Simulation summary

Formula, Symmetry, Method, Result
Cs₃Rb₂NpO₆, C2/m, r²SCAN shifted to the HSE06 gap, long-wavelength index of refraction 1.84; high-frequency dielectric constant 3.37; refractive index n (λ = 589 nm) 1.88; long-wavelength birefringence 0.029; optical anisotropy Δn (589 nm) 0.034; νd 26
PaVI₆, P3̄1m, r²SCAN+U+rVV10 shifted to the HSE06 gap, long-wavelength index of refraction 2.08; high-frequency dielectric constant 4.31; refractive index n (λ = 589 nm) 2.16; long-wavelength birefringence 0.129; optical anisotropy Δn (589 nm) 0.166; direct-transition absorption onset at α = 1 × 10⁴ cm⁻¹ 2.49 eV
Y2Ag3BiS6, C2/m, r²SCAN shifted to the HSE06 gap, long-wavelength index of refraction 2.92; high-frequency dielectric constant 8.54; refractive index n (λ = 589 nm) 3.28; long-wavelength birefringence 0.157; optical anisotropy Δn (589 nm) 0.241; direct-transition absorption onset at α = 1 × 10⁴ cm⁻¹ 2.63 eV
Li₆NiH₈, Fm3̄m, r²SCAN shifted to the HSE06 gap, long-wavelength index of refraction 2.09; high-frequency dielectric constant 4.37; refractive index n (λ = 589 nm) 2.34; direct-transition absorption onset at α = 1 × 10⁴ cm⁻¹ 2.34 eV; calculated absorption threshold measured from the band-gap energy 0.64 eV; direct-transition absorption onset at α = 10 × 10⁴ cm⁻¹ 2.79 eV
Ga₃VO₇, R3m, r²SCAN shifted to the HSE06 gap, long-wavelength index of refraction 1.94; high-frequency dielectric constant 3.77; refractive index n (λ = 589 nm) 1.98; long-wavelength birefringence 0.061; optical anisotropy Δn (589 nm) 0.067; νd 30
C₉H₁₀N₄O₃, P1̄, r²SCAN+rVV10 shifted to the HSE06 gap, long-wavelength index of refraction 1.80; high-frequency dielectric constant 3.24; refractive index n (λ = 589 nm) 1.86; long-wavelength birefringence 0.332; optical anisotropy Δn (589 nm) 0.404; νd 17
C10H12CdN4O4, P-1, r²SCAN+rVV10 shifted to the HSE06 gap, long-wavelength index of refraction 1.67; high-frequency dielectric constant 2.80; refractive index n (λ = 589 nm) 1.70; long-wavelength birefringence 0.256; optical anisotropy Δn (589 nm) 0.282; νd 33
Ba₆Te₃SeS₂, C2/m, r²SCAN+rVV10 shifted to the HSE06 gap, long-wavelength index of refraction 2.25; high-frequency dielectric constant 5.08; refractive index n (λ = 589 nm) 2.42; long-wavelength birefringence 0.009; optical anisotropy Δn (589 nm) 0.003; direct-transition absorption onset at α = 1 × 10⁴ cm⁻¹ 2.72 eV